At the r2SCAN+U level, LiMnFeO3 [#8] shows a volume of 11.7 Å^3/atom. According to r²SCAN, Pt3CdO6 [#65] has a volume of 11.7 Å^3/atom. According to HSE, V2MoCrN4 [#187] has a volume of 8.6 Å^3/atom. According to r²SCAN, RbCuF4 [P21/c] has a volume of 15.2 Å^3/atom.